Calculated properties

Task: estimate the MACE-MPA-0 (machine-learned potential) result for Li2TaNbO6 in R3, no. 146.
Answer: unit cell volume (hexagonal axes) 329.3 Å³ and number of formula units Z 3

Q: What does r²SCAN give for Ag in Fm-3m, no. 225?
A: The volume of the unit cell (4 atoms) is 69.24 Å³.

Task: estimate the r²SCAN result for ZrTaN3 in Ibca, no. 73.
Answer: conventional cell volume 984.8 Å³ and number of formula units Z 16

Q: What does SCAN+rVV10 give for ZrS2 in P63mc?
A: The conventional cell volume is 139.3 Å³ and the number of atoms in the cell is 6.

Q: What does PBE+D3(BJ) give for PtSTe in P-6m2, no. 187?
A: The unit cell volume is 123.7 Å³, the number of formula units Z is 2 and the volume per atom is 20.61 Å³.

Q: What does rVV10 give for NbMoSSe3 in P3m1?
A: The cell volume is 128.2 Å³, the number of formula units Z is 1 and the volume per atom is 21.37 Å³.

Task: estimate the r²SCAN result for NaCu3Ti2Ta2O12 in Pn-3, no. 201.
Answer: unit-cell volume 418.0 Å³ and number of formula units Z 2

Q: What does MACE-MPA-0 (machine-learned potential) give for Pb4S2SeTe in I-4m2, no. 119?
A: The unit cell volume is 483.8 Å³ and the number of formula units Z is 2.

Q: What does r²SCAN give for Ta3W2Cu in P4/mmm, no. 123?
A: The unit cell volume is 97.41 Å³, the number of formula units Z is 1 and the volume per atom is 16.23 Å³.

Q: What does GGA-PBEsol give for Ga2In3YN6 in Amm2?
A: The cell volume V (Z = 2) is 287.3 Å³.

Task: estimate the GGA-PBE result for Ag2HfWO6 in C2, no. 5.
Answer: cell volume V (20 atoms) 334.4 Å³

Task: estimate the r²SCAN result for Ni4RuPt3 in C2/m, no. 12.
Answer: unit cell volume 207.7 Å³ and number of atoms in the cell 16